formula; method; energy of the lowest plasmon for the best-conducting or the mean polarisation [eV]
Heusler GaFeCo2; r2SCAN, for the best-conducting or the mean polarisation; 1.14